Calculated properties

We ran hybrid DFT (HSE06) on Br8Ga2Mn (No. 12) and found that its size of the largest magnetic moment inside any manganese atomic sphere is 4.56 μB.

We ran hybrid DFT (HSE06) on bonattite (CuSO4·3H2O) and found that its size of the largest magnetic moment inside any copper atomic sphere is 0.80 μB.

We ran hybrid DFT (HSE06) on Ba2ScZrO6 (Fm-3m) and found that its size of the largest magnetic moment inside any oxygen atomic sphere is 0.19 μB.

When Ba2FeHO9V2 (No. 11) is calculated with hybrid DFT (HSE06), the size of the largest magnetic moment inside any iron atomic sphere is 4.07 μB.

When CrF8GaNa2 (No. 65) is calculated with hybrid DFT (HSE06), the size of the largest magnetic moment inside any chromium atomic sphere is 2.39 μB.

We ran hybrid DFT (HSE06) on Ca2MgO6Tc (No. 14) and found that its size of the largest magnetic moment inside any technetium atomic sphere is 0.54 μB.

When Co3Cu2O8 (No. 2) is calculated with hybrid DFT (HSE06), the size of the largest magnetic moment inside any copper atomic sphere is 1.03 μB, the size of the largest magnetic moment inside any oxygen atomic sphere is 0.48 μB and the size of the largest magnetic moment inside any cobalt atomic sphere is 0.17 μB.

When As2K3Pd2Rb (No. 6) is calculated with hybrid DFT (HSE06), the size of the largest magnetic moment inside any arsenic atomic sphere is 0.16 μB and the size of the largest magnetic moment inside any palladium atomic sphere is 0.15 μB.

When FeO4Y (No. 141) is calculated with hybrid DFT (HSE06), the size of the largest magnetic moment inside any iron atomic sphere is 2.32 μB.

When AlMo4S8 (No. 160) is calculated with hybrid DFT (HSE06), the size of the largest magnetic moment inside any molybdenum atomic sphere is 0.18 μB.

When H2Li3O16P4V2 (No. 1) is calculated with hybrid DFT (HSE06), the size of the largest magnetic moment inside any vanadium atomic sphere is 1.54 μB.

When CaNiO4Pt (No. 74) is calculated with hybrid DFT (HSE06), the size of the largest magnetic moment inside any nickel atomic sphere is 1.71 μB.

We ran hybrid DFT (HSE06) on Cl4CrLi2 (No. 12) and found that its size of the largest magnetic moment inside any chromium atomic sphere is 3.45 μB.

When MoNbS4 (No. 35) is calculated with hybrid DFT (HSE06), the size of the largest magnetic moment inside any molybdenum atomic sphere is 0.37 μB.

When Na3Li3V2F12 (R-3c) is calculated with hybrid DFT (HSE06), the size of the largest magnetic moment inside any vanadium atomic sphere is 1.55 μB.

When Ac2CaO6Rh (No. 14) is calculated with hybrid DFT (HSE06), the size of the largest magnetic moment inside any rhodium atomic sphere is 0.60 μB.

We ran hybrid DFT (HSE06) on Ba2FeGdO6 (No. 225) and found that its size of the largest magnetic moment inside any gadolinium atomic sphere is 6.83 μB and its size of the largest magnetic moment inside any iron atomic sphere is 2.78 μB.

We ran hybrid DFT (HSE06) on CrNa3O8P2 (No. 12) and found that its size of the largest magnetic moment inside any chromium atomic sphere is 2.47 μB.

When Fe2I8LiRb (No. 147) is calculated with hybrid DFT (HSE06), the size of the largest magnetic moment inside any iron atomic sphere is 3.88 μB and the size of the largest magnetic moment inside any iodine atomic sphere is 0.13 μB.

When Ba3O12Re2SrYb2 (No. 8) is calculated with hybrid DFT (HSE06), the size of the largest magnetic moment inside any ytterbium atomic sphere is 0.97 μB and the size of the largest magnetic moment inside any rhenium atomic sphere is 0.91 μB.

When Ba4O12Sn3Y (No. 229) is calculated with hybrid DFT (HSE06), the size of the largest magnetic moment inside any oxygen atomic sphere is 0.10 μB.

We ran hybrid DFT (HSE06) on Ba3Bi2MnO9 (No. 164) and found that its size of the largest magnetic moment inside any manganese atomic sphere is 3.30 μB.

When Nd2Br5 (P21/m) is calculated with hybrid DFT (HSE06) (remark: 4f moments left out), the size of the largest magnetic moment inside any neodymium atomic sphere is 0.18 μB.

When Co2LiO6Te (No. 1) is calculated with hybrid DFT (HSE06), the size of the largest magnetic moment inside any cobalt atomic sphere is 3.02 μB and the size of the largest magnetic moment inside any oxygen atomic sphere is 0.13 μB.